Calculated properties

compound	space group	functional	remark	result
NiCr2Se2S2	Imma	r2SCAN	-	maximum local magnetic moment 2.73 Bohr magnetons; volume magnetization μ0M 0.36 T; magnitude of the spin polarisation of the Fermi-level density of states 87 %
Ba3Gd2Th5As10	R-3m	r2SCAN+rVV10	the magnetic order is undecided	maximum local magnetic moment 7.05 Bohr magnetons; volume magnetization μ0M 0.28 T; magnitude of the spin polarisation of the Fermi-level density of states 1 %; energy gain of the FM state over the most stable alternative spin configuration 0.0 meV per magnetic atom